Computed values

BiCl₆CoRb (space group C2, #5) was studied in r²SCAN+U+rVV10, where its E_hull equals 40 meV per atom, its mass density equals 3.40 g cm⁻³ and its DFT+SOC formation energy equals -1.311 eV/atom.

Within r²SCAN+rVV10, non-crystalline Ta₀.₅₁Ti₀.₂₈Al₀.₁₆Nb₀.₀₅O₂.₂ (remark: a learned potential made the glass) is found to have a ρ of 6.028 g cm⁻³, a Young modulus of 101.952 GPa, an average coordination number of the cations of 5.386, a bond length averaged over all bonds of 1.932 angstrom and a formation energy of -3.101 eV/atom.

Within HSE, FePdSb₂Zr₂ (space group I4̄2d, #122) is found to have a high-frequency dielectric constant of 17.0, a refr. index of 4.13, a birefringence of 0.022, a below-gap reflectance of 0.372 and an α_el of 24.2 Å³ per formula unit.

Ag₅Al₇ (space group Pmm2, #25) was studied in r²SCAN, where its C44 equals 29.3 GPa, its C55 equals 15.8 GPa and its C66 equals 39.9 GPa.

Within HSE03, Al₃GdIn (space group I4mm, #107) (remark: not the ground state) is found to have a net magnetization of 1.48 μ_B/atom.

the (110) AgGaSTe surface (space group I2₁2₁2₁, #24) (top layer AgGaTe₂, then S, from the bulk band edges) was studied in r²SCAN+rVV10, where its conduction band minimum below the vacuum level equals 4.43 eV.

LiScSn3O8 (space group P63mc) was studied in HSE, where its calculated E_gap equals 4.47 eV.

Within r²SCAN, AuGaHg₂Te₄ (space group I4̄2m, #121) is found to have a lowest zone-centre optic mode frequency (negative when imaginary) of 17.26 cm-1.

Within r²SCAN, TaGa2Al3 (space group P-4m2) is found to have a lattice parameter a of 3.871 angstrom, a unit-cell edge length c of 6.695 angstrom, a mass density of 6.644 g cm⁻³, an average nearest-neighbour interatomic distance of 2.613 angstrom and a mean separation ⟨d⟩ between tantalum and its 12 closest neighbors of 2.803 angstrom.

AlPSe2S2 (space group P222) was studied in r²SCAN and r²SCAN+rVV10 (remark: signs depend on the cell's orientation), where its Pockels tensor component r52 (electronic part) equals 0.47 pm/V, its Pockels tensor component r41 (electronic part) equals 0.44 pm/V and its Pockels tensor component r63 (electronic part) equals 0.42 pm/V.

Ti2FeIrSb2 (space group R3m) was studied in r²SCAN, where its fractional change in magnetic moment per fractional change in volume equals 3.28 and its bulk modulus equals 131 GPa.

Within r²SCAN+rVV10, As₂Be₂CsRb (space group Cm, #8) is found to have an E_hull of 6 meV per atom, a cohesion energy of 3.15 eV/atom and a mass density of 3.91 g cm⁻³.